First-principles data

According to HSEsol+SOC, monoclinic PtAl7 (P2/m, monoclinic) has a unit cell volume (8 atoms) of 122.9 Å³ and a volume per atom of 15.36 Å³.

According to PET-OMat-S (machine-learned potential), monoclinic La6AsP3Se2 (C2, monoclinic) has a unit cell volume of 677.0 Å³, a number of formula units Z of 2 and a volume per atom of 28.21 Å³.

At the r²SCAN level, rhombohedral Ba2Ir3Pt (R-3m, rhombohedral) shows a unit-cell volume (hexagonal axes, Z = 3) of 369.8 Å³.

At the SCAN level, monoclinic Na2Ti3O7 (sodium trititanate) (P21/m, monoclinic) shows a unit-cell volume (Z = 2) of 287.0 Å³.

According to r²SCAN+rVV10, monoclinic CaMgCl4 (P2/m, monoclinic) has a volume of the conventional unit cell of 148.9 Å³ and a number of formula units Z of 1.

At the r²SCAN level, ScTi5N6 (C2/m) shows a volume of the unit cell of 233.8 Å³ and a number of formula units Z of 2.

According to PET-OMat-S (machine-learned potential), LuAlSi (Cmcm) has a unit cell volume (Z = 4) of 224.8 Å³.

According to SevenNet-l3i5 (machine-learned potential), rhombohedral PtNiO2 (R-3m, rhombohedral) (remark: not the ground state) has a cell volume (hexagonal axes) of 135.1 Å³ and a number of formula units Z of 3.

According to r²SCAN+rVV10, rhombohedral Sc2Te3 (scandium(III) telluride) (R-3m, rhombohedral) has a cell volume (hexagonal axes, 15 atoms) of 449.4 Å³ and a volume per atom of 29.96 Å³.

At the MACE-MPA-0 (machine-learned potential) level, rhombohedral InGa2B2P5 (R3m, rhombohedral) shows a cell volume V (hexagonal axes) of 539.0 Å³ and a number of formula units Z of 3.

According to r²SCAN, cubic Lu3Sc5Ni8 (Pm-3m, cubic) has a conventional cell volume of 261.3 Å³, a number of atoms in the cell of 16 and a volume per atom of 16.33 Å³.

According to HISS, orthorhombic Ta2S5 (Cmmm, orthorhombic) has a conventional cell volume of 346.2 Å³ and a number of formula units Z of 2.

At the BLYP level, hexagonal Nb5VN6 (P-6, hexagonal) shows a volume of the conventional unit cell of 140.5 Å³, a number of atoms in the cell of 12 and a volume per atom of 11.71 Å³.

At the r²SCAN+rVV10 level, C12H12Br2CuN2O3 (P-1) shows a volume of the unit cell (Z = 2) of 643.8 Å³.

According to BLYP, monoclinic PtIrGeSi (Pm, monoclinic) has a cell volume (8 atoms) of 134.6 Å³.

At the HSE06 level, SrCaIr2Si2 (P4mm) shows a volume of the unit cell of 132.4 Å³ and a number of formula units Z of 1.

According to HSE06, tetragonal AgCu2AsS4 (I-4, tetragonal) has a unit-cell volume of 318.4 Å³ and a number of atoms in the cell of 16.

At the r²SCAN level, Zr2Co12P7 (P-6) shows a cell volume of 239.8 Å³ and a number of formula units Z of 1.

According to PBEsol, rock salt NaCl has a unit-cell volume (8 atoms) of 175.1 Å³.

According to r²SCAN, orthorhombic TiV5ZnGa (Cmmm, orthorhombic) has a unit cell volume of 456.3 Å³, a number of atoms in the cell of 32 and a volume per atom of 14.26 Å³.

According to r²SCAN, orthorhombic ZnTe2O5 (Pbcn, orthorhombic) has a unit-cell volume (32 atoms) of 468.8 Å³.

At the PET-OMat-S (machine-learned potential) level, hexagonal Fe2GeSi (P-6m2, hexagonal) shows a volume of the conventional unit cell (12 atoms) of 164.0 Å³ and a volume per atom of 13.67 Å³.

According to r²SCAN, tetragonal Li2GdTmF8 (I-4, tetragonal) has a unit-cell volume (24 atoms) of 284.9 Å³.

At the PET-MAD-S 1.6 (machine-learned potential) level, orthorhombic Cs2GeF2Br3Cl (Fmm2, orthorhombic) shows a conventional cell volume of 1129 Å³ and a number of formula units Z of 4.

According to PBEsol, orthorhombic Hf2RhGa (Pmmm, orthorhombic) has a unit cell volume (Z = 1) of 68.87 Å³.

At the r²SCAN level, CsTlAl2O4 (R3) shows a conventional cell volume (hexagonal axes, 24 atoms) of 383.0 Å³.

At the SevenNet-0 (machine-learned potential) level, Mg4MnCd3S4Te4 (Cm) shows a unit cell volume (32 atoms) of 925.9 Å³.

At the HSE06+D3 level, matlockite-type strontium fluoroiodide shows a cell volume of 150.9 Å³, a number of atoms in the cell of 6 and a volume per atom of 25.15 Å³.

According to r²SCAN, zinc blende gallium(III) phosphide (F-43m, cubic) has a cell volume V (Z = 4) of 161.7 Å³.

At the r²SCAN+D4 level, rhombohedral InGa4PAs4 (R3m, rhombohedral) shows a unit cell volume (hexagonal axes) of 691.8 Å³ and a number of atoms in the cell of 30.

At the r²SCAN level, rhombohedral Ti5Al2C2N (R-3m, rhombohedral) shows a conventional cell volume (hexagonal axes) of 385.5 Å³, a number of atoms in the cell of 30 and a volume per atom of 12.85 Å³.

According to r²SCAN, La2CoIrN (P4/mmm) has a cell volume V (Z = 1) of 97.00 Å³.